RbAlAs$_{2}$S$_{5}$ (P1); HSE06; calculated band gap: 2.65 eV
La$_{3}$Mg$_{7}$Ag$_{2}$ (R$\bar{3}$m); r2SCAN; free-carrier plasma frequency: 3.25 eV; RMS Fermi velocity: 3.63 ×10⁵ m/s; interconnect figure of merit ρλ: 17.9 ×10⁻¹⁶ Ω m²; lowest plasma frequency ω$_{p}$: 3.13 eV; largest principal plasma frequency: 3.47 eV; figure of merit ρλ along the optimal transport axis: 16.7 ×10⁻¹⁶ Ω m²
Sc$_{2}$ZnAl$_{2}$ (P4/mbm); r2SCAN; bulk resistivity times mean free path along the axis where the product is largest: 27.8 ×10⁻¹⁶ Ω m²
Fe$_{2}$Pt$_{3}$Au (P4/mmm); r2SCAN; 3d-projected electron count per Fe site in the occupied bands: 6.5; occupied Fe 3d band centre relative to E$_{F}$: -3.46 eV; 5d-projected electron count per Pt site in the occupied bands: 9.1; occupied Pt 5d band centre relative to E$_{F}$: -3.46 eV; 5d-projected electron count per Au site in the occupied bands: 9.7; occupied Au 5d band centre relative to E$_{F}$: -4.38 eV
CaY$_{3}$Mg$_{2}$ (P4/mmm); r2SCAN; density: 3.17 g/cm^3
IrZnGa (Fdd2); r2SCAN; density: 13.01 g/cm^3; decomposition energy ΔE$_{d}$ (compound minus competing phases): 23 meV per atom; atomisation energy per atom: 4.21 eV per atom; density of states at the Fermi level: 0.09 per eV per atom
Ca$_{2}$C$_{3}$ (C2/m); HSE06; calculated min. direct gap: 1.99 eV
Cs3NaAg2F9 (P-3m1); r²SCAN shifted to the HSE06 gap; n$_{∞}$: 2.59; ε$_{∞}$: 6.72; optical constant n at 589 nm: 2.17; Δn (long-wavelength limit): 0.780; Δn at 589 nm: 3.375; absorption threshold for vertical transitions at α = 1 μm⁻¹: 1.08 eV